RbCu2TaTe4 in Ama2 | r2SCAN+SOC (remark: The undoped crystal's own electrons and holes change the coefficient by 10 μV/K or more up to 10¹⁸ per cm³ at 900 K, and the second set's often at heavier doping and lower temperature too. Those values hang on the gap, and on giving electrons and holes the same relaxation time. r2SCAN usually makes a gap too narrow. HSE06 gives these bands a gap of 1.70 eV) | undoped Seebeck coefficient at 900 K in the density-of-states scattering model: 613 μV K⁻¹
RuB2 in Pmmn | r2SCAN+SOC (remark: The undoped crystal's own electrons and holes change the coefficient by 10 μV/K or more up to 10²¹ per cm³ at 300 K, up to 10²¹ at 600 K and up to 10²¹ at 900 K, and the second set's often at heavier doping and lower temperature too. Those values, of which some even have their sign reversed, hang on the overlap, and on giving electrons and holes the same relaxation time. r2SCAN can close a real gap. HSE06 gives these bands no gap) | undoped Seebeck coefficient at 300 K in the density-of-states scattering model: 10 μV K⁻¹ | undoped Seebeck coefficient at 600 K in the density-of-states scattering model: 17 μV K⁻¹ | undoped Seebeck coefficient at 900 K in the density-of-states scattering model: 20 μV K⁻¹
Ag3PO4 in C2/c | HSE06+SOC | undoped Seebeck coefficient at 900 K in the density-of-states scattering model: -985 μV K⁻¹
Ba2ZrTaS6 in P21/c | r2SCAN+SOC (remark: The undoped crystal's own electrons and holes change the coefficient by 10 μV/K or more up to 10²¹ per cm³ at 300 K, up to 10²¹ at 600 K and up to 10²¹ at 900 K, and the second set's often at heavier doping and lower temperature too. Those values, of which some even have their sign reversed, hang on the overlap, and on giving electrons and holes the same relaxation time. r2SCAN can close a real gap. HSE06 gives these bands no gap) | undoped Seebeck coefficient at 300 K in the density-of-states scattering model: -4 μV K⁻¹ | undoped Seebeck coefficient at 600 K in the density-of-states scattering model: -8 μV K⁻¹ | undoped Seebeck coefficient at 900 K in the density-of-states scattering model: -11 μV K⁻¹
Cd2Sn2SbP3 in C2 | r2SCAN+SOC (remark: The undoped crystal's own electrons and holes change the coefficient by 10 μV/K or more up to 10¹⁸ per cm³ at 600 K and up to 10¹⁹ at 900 K, and the second set's often at heavier doping and lower temperature too. Those values, of which some even have their sign reversed, hang on the gap, and on giving electrons and holes the same relaxation time. r2SCAN usually makes a gap too narrow. HSE06 gives these bands a gap of 0.79 eV) | undoped Seebeck coefficient at 300 K in the density-of-states scattering model: -735 μV K⁻¹ | undoped Seebeck coefficient at 600 K in the density-of-states scattering model: -354 μV K⁻¹ | undoped Seebeck coefficient at 900 K in the density-of-states scattering model: -224 μV K⁻¹
InGa3N4 in P3m1 | r2SCAN+SOC (remark: The undoped crystal's own electrons and holes change the coefficient by 10 μV/K or more up to 10¹⁸ per cm³ at 900 K, and the second set's often at heavier doping and lower temperature too. Those values hang on the gap, and on giving electrons and holes the same relaxation time. r2SCAN usually makes a gap too narrow. HSE06 gives these bands a gap of 1.85 eV) | undoped Seebeck coefficient at 600 K in the density-of-states scattering model: -853 μV K⁻¹ | undoped Seebeck coefficient at 900 K in the density-of-states scattering model: -559 μV K⁻¹
MgBeSn2As4 in I-4 | HSE06+SOC | undoped Seebeck coefficient at 600 K in the density-of-states scattering model: -639 μV K⁻¹ | undoped Seebeck coefficient at 900 K in the density-of-states scattering model: -441 μV K⁻¹
Li3SmBi2 in P-3m1 | r2SCAN+SOC (remark: The undoped crystal's own electrons and holes change the coefficient by 10 μV/K or more up to 10²⁰ per cm³ at 300 K, up to 10²⁰ at 600 K and up to 10²⁰ at 900 K, and the second set's often at heavier doping and lower temperature too. Those values, of which some even have their sign reversed, hang on the overlap, and on giving electrons and holes the same relaxation time. r2SCAN can close a real gap. In the DFT code and without spin-orbit coupling, HSE06 gives these bands no gap) | undoped Seebeck coefficient at 300 K in the density-of-states scattering model: 23 μV K⁻¹ | undoped Seebeck coefficient at 600 K in the density-of-states scattering model: 49 μV K⁻¹ | undoped Seebeck coefficient at 900 K in the density-of-states scattering model: 56 μV K⁻¹
Cu2CdGeTe2Se2 in C2 | r2SCAN+SOC (remark: The undoped crystal's own electrons and holes change the coefficient by 10 μV/K or more up to 10¹⁸ per cm³ at 300 K, up to 10¹⁹ at 600 K and up to 10²⁰ at 900 K, and the second set's often at heavier doping and lower temperature too. Those values, of which some even have their sign reversed, hang on the gap, and on giving electrons and holes the same relaxation time. r2SCAN usually makes a gap too narrow. HSE06 gives these bands a gap of 0.69 eV) | undoped Seebeck coefficient at 300 K in the density-of-states scattering model: -239 μV K⁻¹ | undoped Seebeck coefficient at 600 K in the density-of-states scattering model: -121 μV K⁻¹ | undoped Seebeck coefficient at 900 K in the density-of-states scattering model: -85 μV K⁻¹
LiNbO3-type PbZnO3 | HSE06+SOC | undoped Seebeck coefficient at 900 K in the density-of-states scattering model: -584 μV K⁻¹
YGaTe3 in Ama2 | HSE06+SOC | undoped Seebeck coefficient at 600 K in the density-of-states scattering model: -331 μV K⁻¹ | undoped Seebeck coefficient at 900 K in the density-of-states scattering model: -232 μV K⁻¹
Mg2ScNbN4 in P2/m | r2SCAN+SOC (remark: The undoped crystal's own electrons and holes change the coefficient by 10 μV/K or more up to 10¹⁸ per cm³ at 600 K and up to 10¹⁹ at 900 K, and the second set's often at heavier doping and lower temperature too. Those values, of which some even have their sign reversed, hang on the gap, and on giving electrons and holes the same relaxation time. r2SCAN usually makes a gap too narrow. HSE06 gives these bands a gap of 1.08 eV) | undoped Seebeck coefficient at 300 K in the density-of-states scattering model: -687 μV K⁻¹ | undoped Seebeck coefficient at 600 K in the density-of-states scattering model: -422 μV K⁻¹ | undoped Seebeck coefficient at 900 K in the density-of-states scattering model: -304 μV K⁻¹
TlTbTe2 in R-3m | r2SCAN+SOC (remark: The undoped crystal's own electrons and holes change the coefficient by 10 μV/K or more up to 10¹⁸ per cm³ at 900 K, and the second set's often at heavier doping and lower temperature too. Those values hang on the gap, and on giving electrons and holes the same relaxation time. r2SCAN usually makes a gap too narrow. In the DFT code and without spin-orbit coupling, HSE06 gives these bands a gap of 0.94 eV) | undoped Seebeck coefficient at 600 K in the density-of-states scattering model: 512 μV K⁻¹ | undoped Seebeck coefficient at 900 K in the density-of-states scattering model: 337 μV K⁻¹
SrCuSb in P63/mmc | r2SCAN+SOC (remark: The undoped crystal's own electrons and holes change the coefficient by 10 μV/K or more up to 10¹⁹ per cm³ at 300 K, up to 10¹⁹ at 600 K and up to 10²⁰ at 900 K, and the second set's often at heavier doping and lower temperature too. Those values hang on the overlap, and on giving electrons and holes the same relaxation time. r2SCAN can close a real gap. HSE06 gives these bands a gap of 0.23 eV) | undoped Seebeck coefficient at 300 K in the density-of-states scattering model: 51 μV K⁻¹ | undoped Seebeck coefficient at 600 K in the density-of-states scattering model: 42 μV K⁻¹ | undoped Seebeck coefficient at 900 K in the density-of-states scattering model: 43 μV K⁻¹
CuScAs2O7 in C2 | r2SCAN+SOC (remark: The undoped crystal's own electrons and holes change the coefficient by 10 μV/K or more up to 10¹⁹ per cm³ at 600 K and up to 10²⁰ at 900 K, and the second set's often at heavier doping and lower temperature too. Those values, of which some even have their sign reversed, hang on the gap, and on giving electrons and holes the same relaxation time. r2SCAN usually makes a gap too narrow. HSE06 gives these bands a gap of 2.11 eV; The holes are so heavy that they may hop rather than move in bands, which the calculation assumes) | undoped Seebeck coefficient at 600 K in the density-of-states scattering model: -433 μV K⁻¹ | undoped Seebeck coefficient at 900 K in the density-of-states scattering model: -286 μV K⁻¹
Zn2TeSe in R3m | r2SCAN+SOC (remark: The undoped crystal's own electrons and holes change the coefficient by 10 μV/K or more up to 10¹⁸ per cm³ at 900 K, and the second set's often at heavier doping and lower temperature too. Those values hang on the gap, and on giving electrons and holes the same relaxation time. r2SCAN usually makes a gap too narrow. HSE06 gives these bands a gap of 1.26 eV) | undoped Seebeck coefficient at 600 K in the density-of-states scattering model: -650 μV K⁻¹ | undoped Seebeck coefficient at 900 K in the density-of-states scattering model: -456 μV K⁻¹
MoSeS in P-6m2 | HSE06+SOC | undoped Seebeck coefficient at 600 K in the density-of-states scattering model: -368 μV K⁻¹ | undoped Seebeck coefficient at 900 K in the density-of-states scattering model: -298 μV K⁻¹
Sb2OSeS in C2/m | HSE06+SOC | undoped Seebeck coefficient at 900 K in the density-of-states scattering model: -845 μV K⁻¹
BiAs2S4 in P1 | HSE06+SOC | undoped Seebeck coefficient at 900 K in the density-of-states scattering model: -220 μV K⁻¹
YSbSe3 in P21/m | r2SCAN+SOC (remark: The undoped crystal's own electrons and holes change the coefficient by 10 μV/K or more up to 10¹⁸ per cm³ at 900 K, and the second set's often at heavier doping and lower temperature too. Those values hang on the gap, and on giving electrons and holes the same relaxation time. r2SCAN usually makes a gap too narrow. HSE06 gives these bands a gap of 1.27 eV) | undoped Seebeck coefficient at 600 K in the density-of-states scattering model: -166 μV K⁻¹ | undoped Seebeck coefficient at 900 K in the density-of-states scattering model: -214 μV K⁻¹
tetragonal TlSe in I4/mcm | r2SCAN+SOC (remark: The undoped crystal's own electrons and holes change the coefficient by 10 μV/K or more up to 10¹⁸ per cm³ at 300 K, up to 10¹⁹ at 600 K and up to 10²⁰ at 900 K, and the second set's often at heavier doping and lower temperature too. Those values, of which some even have their sign reversed, hang on the gap, and on giving electrons and holes the same relaxation time. r2SCAN usually makes a gap too narrow. HSE06 gives these bands a gap of 0.44 eV) | undoped Seebeck coefficient at 300 K in the density-of-states scattering model: -67 μV K⁻¹ | undoped Seebeck coefficient at 600 K in the density-of-states scattering model: -40 μV K⁻¹ | undoped Seebeck coefficient at 900 K in the density-of-states scattering model: -26 μV K⁻¹
TeSe2 in C2 | HSE06+SOC | undoped Seebeck coefficient at 600 K in the density-of-states scattering model: -759 μV K⁻¹ | undoped Seebeck coefficient at 900 K in the density-of-states scattering model: -460 μV K⁻¹
Lu2MgGe2 in P4/mbm | HSE06+SOC | undoped Seebeck coefficient at 300 K in the density-of-states scattering model: 9 μV K⁻¹ | undoped Seebeck coefficient at 600 K in the density-of-states scattering model: 11 μV K⁻¹ | undoped Seebeck coefficient at 900 K in the density-of-states scattering model: 10 μV K⁻¹
BiTeSe3 in P21/m | HSE06+SOC | undoped Seebeck coefficient at 300 K in the density-of-states scattering model: 12 μV K⁻¹ | undoped Seebeck coefficient at 600 K in the density-of-states scattering model: 13 μV K⁻¹ | undoped Seebeck coefficient at 900 K in the density-of-states scattering model: 12 μV K⁻¹